Simulation summary

Calculations on YPt₂Al [No. 194] with r2SCAN meta-GGA yield a volume-normalized absorption cross section of a small nanosphere in water (400–700 nm) of 23 μm²/μm³ and a volume-normalized absorption cross section of a small nanosphere in water (700–1350 nm) of 5.2 μm²/μm³.